| compound | space group | method | result |
|---|---|---|---|
| Co3(AsO4)2 | P21/c | r2SCAN+U | elastic stiffness constant C44 41.9 GPa; elastic stiffness constant C55 44.5 GPa; elastic stiffness constant C66 57.5 GPa; elastic stiffness constant C15 15.5 GPa; elastic stiffness constant C25 6.4 GPa; elastic stiffness constant C35 4.9 GPa |
| Ga8Al3 | C2/m | r2SCAN meta-GGA | elastic stiffness constant C46 -1.7 GPa |
| Cu2ZrSe2S | C2/m | r2SCAN meta-GGA | elastic stiffness constant C46 2.2 GPa |
| Ba12Pd6Au | Im-3 | r2SCAN meta-GGA | elastic stiffness constant C11 31.3 GPa; elastic stiffness constant C12 8.0 GPa; elastic stiffness constant C44 6.5 GPa |
| Sm4Fe3B6 | C2/m | r2SCAN meta-GGA | elastic stiffness constant C46 -2.8 GPa |
| Hf4TiRh3 | Pmmm | r2SCAN meta-GGA | elastic stiffness constant C11 224 GPa; elastic stiffness constant C12 128 GPa; elastic stiffness constant C13 130 GPa; elastic stiffness constant C22 219 GPa; elastic stiffness constant C23 135 GPa; elastic stiffness constant C33 230 GPa |
| LiBC2O4F2·2H2O | P21/c | r2SCAN+rVV10 | elastic stiffness constant C46 5.2 GPa |
| C2H9CoNO7P2 | P-1 | r2SCAN+U+rVV10 | elastic stiffness constant C11 118 GPa; elastic stiffness constant C12 29.3 GPa; elastic stiffness constant C13 25.2 GPa; elastic stiffness constant C22 104 GPa; elastic stiffness constant C23 13.6 GPa; elastic stiffness constant C33 59.7 GPa |
| La2CoGa | P21/m | r2SCAN meta-GGA | elastic stiffness constant C44 14.0 GPa; elastic stiffness constant C55 18.8 GPa; elastic stiffness constant C66 3.9 GPa; elastic stiffness constant C15 11.2 GPa; elastic stiffness constant C25 1.7 GPa; elastic stiffness constant C35 -2.0 GPa |
| NiPt3O6 | Cmmm | r2SCAN+U | elastic stiffness constant C44 30.7 GPa; elastic stiffness constant C55 68.9 GPa; elastic stiffness constant C66 102 GPa |
| CsNd2CuSe4 | Cmcm | r2SCAN+rVV10 | elastic stiffness constant C44 20.7 GPa; elastic stiffness constant C55 24.6 GPa; elastic stiffness constant C66 38.4 GPa |
| Zr5TiCo6 | C2/m | r2SCAN meta-GGA | elastic stiffness constant C11 217 GPa; elastic stiffness constant C12 112 GPa; elastic stiffness constant C13 89.2 GPa; elastic stiffness constant C22 190 GPa; elastic stiffness constant C23 94.9 GPa; elastic stiffness constant C33 223 GPa |
| Ba2AgIn2 | C2/m | r2SCAN meta-GGA | elastic stiffness constant C11 35.9 GPa; elastic stiffness constant C12 26.8 GPa; elastic stiffness constant C13 19.8 GPa; elastic stiffness constant C22 58.7 GPa; elastic stiffness constant C23 20.0 GPa; elastic stiffness constant C33 56.7 GPa |
| defect chalcopyrite CdGa2Te4 | I-4 | r2SCAN+rVV10 | elastic stiffness constant C11 48.6 GPa; elastic stiffness constant C12 20.8 GPa; elastic stiffness constant C13 28.1 GPa; elastic stiffness constant C33 49.1 GPa; elastic stiffness constant C44 27.1 GPa; elastic stiffness constant C66 22.7 GPa |
| YRhGa3Ge | I4mm | r2SCAN meta-GGA | elastic stiffness constant C11 170 GPa; elastic stiffness constant C12 42.7 GPa; elastic stiffness constant C13 67.8 GPa; elastic stiffness constant C33 173 GPa; elastic stiffness constant C44 43.3 GPa; elastic stiffness constant C66 31.1 GPa |
| CoTaS4 | Pmn21 | r2SCAN+rVV10 | elastic stiffness constant C11 205 GPa; elastic stiffness constant C12 37.5 GPa; elastic stiffness constant C13 13.0 GPa; elastic stiffness constant C22 139 GPa; elastic stiffness constant C23 10.6 GPa; elastic stiffness constant C33 39.7 GPa |
| C13H11Cl2NO2S | P-1 | r2SCAN+rVV10 | elastic stiffness constant C24 1.3 GPa; elastic stiffness constant C25 -0.5 GPa; elastic stiffness constant C26 -0.5 GPa; elastic stiffness constant C34 2.3 GPa; elastic stiffness constant C35 -3.1 GPa; elastic stiffness constant C36 -0.3 GPa |
| Rb4BeO3 | P-1 | r2SCAN meta-GGA | elastic stiffness constant C44 13.6 GPa; elastic stiffness constant C55 9.2 GPa; elastic stiffness constant C66 16.2 GPa; elastic stiffness constant C14 -4.4 GPa; elastic stiffness constant C15 -1.9 GPa; elastic stiffness constant C16 -1.1 GPa |
| Sc4AgIn2Ga | R-3m | r2SCAN meta-GGA | elastic stiffness constant C11 140 GPa; elastic stiffness constant C12 56.1 GPa; elastic stiffness constant C13 40.9 GPa; elastic stiffness constant C33 156 GPa; elastic stiffness constant C44 23.8 GPa; elastic stiffness constant C14 -22.4 GPa |
| Rh8Zn5B4 | Cmmm | r2SCAN meta-GGA | elastic stiffness constant C44 94.2 GPa; elastic stiffness constant C55 83.6 GPa; elastic stiffness constant C66 61.0 GPa |
| Na4CP2O7·2H2O | P-4 | r2SCAN+rVV10 | elastic stiffness constant C11 64.9 GPa; elastic stiffness constant C12 30.5 GPa; elastic stiffness constant C13 23.6 GPa; elastic stiffness constant C33 94.5 GPa; elastic stiffness constant C44 18.8 GPa; elastic stiffness constant C66 26.5 GPa |
| C26H20N2O2S4 | P-1 | r2SCAN+rVV10 | elastic stiffness constant C11 23.4 GPa; elastic stiffness constant C12 9.2 GPa; elastic stiffness constant C13 3.8 GPa; elastic stiffness constant C22 15.3 GPa; elastic stiffness constant C23 8.1 GPa; elastic stiffness constant C33 28.9 GPa |
| C9H6O7Sr | P-1 | r2SCAN+rVV10 | elastic stiffness constant C45 0.1 GPa; elastic stiffness constant C46 -0.9 GPa; elastic stiffness constant C56 0.6 GPa |
| HfPdAg | I4mm | r2SCAN meta-GGA | elastic stiffness constant C11 197 GPa; elastic stiffness constant C12 154 GPa; elastic stiffness constant C13 107 GPa; elastic stiffness constant C33 244 GPa; elastic stiffness constant C44 67.4 GPa; elastic stiffness constant C66 109 GPa |
| Ti6IrP2 | P-62m | r2SCAN meta-GGA | elastic stiffness constant C11 268 GPa; elastic stiffness constant C12 116 GPa; elastic stiffness constant C13 113 GPa; elastic stiffness constant C33 200 GPa; elastic stiffness constant C44 101 GPa |
| CrNi2Pt | I-4m2 | r2SCAN meta-GGA | elastic stiffness constant C11 279 GPa; elastic stiffness constant C12 159 GPa; elastic stiffness constant C13 151 GPa; elastic stiffness constant C33 317 GPa; elastic stiffness constant C44 131 GPa; elastic stiffness constant C66 159 GPa |
| C10H28Co2N2O18 | P-1 | r2SCAN+U+rVV10 | elastic stiffness constant C24 9.7 GPa; elastic stiffness constant C25 2.2 GPa; elastic stiffness constant C26 -0.7 GPa; elastic stiffness constant C34 10.4 GPa; elastic stiffness constant C35 -0.1 GPa; elastic stiffness constant C36 1.5 GPa |
| LaY2Ni4Zn2 | C2/m | r2SCAN meta-GGA | elastic stiffness constant C11 132 GPa; elastic stiffness constant C12 67.0 GPa; elastic stiffness constant C13 70.4 GPa; elastic stiffness constant C22 153 GPa; elastic stiffness constant C23 80.9 GPa; elastic stiffness constant C33 132 GPa |
| HgSbP | P3m1 | r2SCAN+rVV10 | elastic stiffness constant C11 88.1 GPa; elastic stiffness constant C12 19.2 GPa; elastic stiffness constant C13 27.6 GPa; elastic stiffness constant C33 40.3 GPa; elastic stiffness constant C44 15.5 GPa; elastic stiffness constant C14 -16.4 GPa |
| Sr3Rh2Sn4 | C2/m | r2SCAN meta-GGA | elastic stiffness constant C44 27.9 GPa; elastic stiffness constant C55 20.6 GPa; elastic stiffness constant C66 33.6 GPa; elastic stiffness constant C15 5.1 GPa; elastic stiffness constant C25 2.5 GPa; elastic stiffness constant C35 -8.0 GPa |
| RbV2Br6 | C2/m | r2SCAN+U+rVV10 | elastic stiffness constant C11 40.3 GPa; elastic stiffness constant C12 16.9 GPa; elastic stiffness constant C13 14.3 GPa; elastic stiffness constant C22 43.5 GPa; elastic stiffness constant C23 13.7 GPa; elastic stiffness constant C33 17.7 GPa |
| Ti2Co2Ga | Immm | r2SCAN meta-GGA | elastic stiffness constant C11 280 GPa; elastic stiffness constant C12 113 GPa; elastic stiffness constant C13 138 GPa; elastic stiffness constant C22 362 GPa; elastic stiffness constant C23 97.3 GPa; elastic stiffness constant C33 235 GPa |